DFT results

Ag5Sn2Te7 [C2] by r²SCAN+rVV10 => unit-cell volume (Z = 2) 907.2 Å³
NbTi3Si2Ge2 [Pm] by r²SCAN+D3(BJ) => unit cell volume (8 atoms) 121.8 Å³
BiRbSe$_{2}$ [R-3m] by WC => unit cell volume (hexagonal axes) 376.6 Å³, number of atoms in the cell 12
AlZrC [P4/nmm] by PET-MAD-S 1.6 (machine-learned potential) => conventional cell volume (6 atoms) 84.11 Å³
ZnTi [P-6m2] by MACE-MPA-0 (machine-learned potential) => unit-cell volume 32.29 Å³, number of atoms in the cell 2
NaBaInSb2 [I-4m2] by r2SCAN => volume of the conventional unit cell 322.9 Å³, number of formula units Z 2
Zn$_{7}$MgO$_{8}$ [P3m1] by r2SCAN => volume of the unit cell (16 atoms) 188.9 Å³
CoMo$_{2}$ [Fm-3m] by PBE (remark: not the ground state) => volume of the conventional unit cell 188.7 Å³, number of atoms in the cell 12
Sr2ZnO2(SeO4) [Pnma] by r2SCAN => unit cell volume 684.4 Å³, number of atoms in the cell 40
NiZrHfS$_{4}$ [Cm] by r²SCAN+rVV10 => cell volume V 263.8 Å³, number of formula units Z 2
AgNiCo$_{2}$Mo$_{4}$ [Pmm2] by PBEsol => unit cell volume 213.8 Å³, number of formula units Z 2
AgHgS [C2/m] by mBEEF (remark: doubtful: it relaxed to a cell whose proportions differ from the given one's by over 8%) => unit-cell volume 335.9 Å³, number of atoms in the cell 12
C$_{6}$H$_{14}$N$_{2}$ [P2$_{1}$/c] by PET-MAD-S 1.6+D3(BJ) (machine-learned potential) => volume of the conventional unit cell (Z = 2) 332.4 Å³
RhNiCr [C2/c] by r2SCAN => conventional cell volume (Z = 4) 149.0 Å³
WNi2Ag [P4/mmm] by MACE-MPA-0 (machine-learned potential) => unit cell volume (4 atoms) 56.06 Å³
Y2AgAu [Fm-3m] by PET-OMAD-S (machine-learned potential) => unit-cell volume (Z = 4) 360.6 Å³, volume per atom 22.54 Å³